Calculated properties

Crystal; Symmetry; Theory; Refractive index n (λ → ∞); ε_∞; Optical constant n at 589 nm; Birefringence in the long-wavelength limit; Birefringence (λ = 589 nm); E_onset (direct absorption, α = 1/μm) [eV]
Ag2Ga2SeS3; C2; r2SCAN shifted to the HSE06 gap; 2.49; 6.19; 2.73; 0.071; 0.089; 2.18